SevenNet-0 (machine-learned potential) predicts that Ru₂Ni₃Co₅ (Amm2, #38) has a volume of the unit cell (Z = 2) of 229.0 Å³.
r²SCAN predicts that ZrO₂ (P2₁/m, #11) has a volume of the unit cell of 929.0 Å³ and a number of formula units Z of 26.